Calculated properties

Task: estimate the DFT-r2SCAN result for Ta2NbW8 (#12).
Answer: shear modulus 125 GPa, Young's modulus 326 GPa, Poisson ratio 0.31, density 17.8 g/cm³, hydrostatic bulk modulus 283 GPa and universal anisotropy index 0.09